* rhombohedral KTl5S3 in R3, #146: r2SCAN+rVV10 unit cell volume (hexagonal axes) 827.5 Å³, number of atoms in the cell 27
* monoclinic ZrTi3Co4Ge4 in Cm, #8: DFT-r2SCAN cell volume 343.5 Å³, number of atoms in the cell 24, volume per atom 14.31 Å³
* trigonal CeU2O6 in P-3m1, #164: r2SCAN+U volume of the conventional unit cell 122.7 Å³, number of formula units Z 1
* triclinic SiGeO4 in P1, #1: rigid-ion Morse (force field) conventional cell volume (12 atoms) 241.3 Å³
* orthorhombic Cs2HgSn3Se8 in P212121, #19: r2SCAN0 volume of the conventional unit cell (56 atoms) 1971 Å³
* triclinic LaGdBe2O5 in P-1, #2: DFT-r2SCAN volume of the conventional unit cell 197.6 Å³, number of formula units Z 2
* orthorhombic Au6SnSb in Pmm2, #25: DFT-PBE unit cell volume 162.2 Å³, number of formula units Z 1, volume per atom 20.27 Å³
* monoclinic Tl5I5Br in C2/m, #12: r2SCAN+rVV10 unit cell volume (Z = 2) 902.2 Å³
* tetragonal ScIr2Co in P4/mmm, #123: DFT-PBEsol volume of the conventional unit cell (4 atoms) 55.80 Å³
* La2Pd6SiB in R-3m: DFT-r2SCAN unit cell volume (hexagonal axes, 30 atoms) 542.7 Å³
* orthorhombic LaMoF7 in Pmmn, #59: r2SCAN+rVV10 unit cell volume 241.6 Å³, number of atoms in the cell 18, volume per atom 13.42 Å³
* IrNi3SiGe in P-6m2: DFT (LDA) cell volume V (Z = 1) 70.57 Å³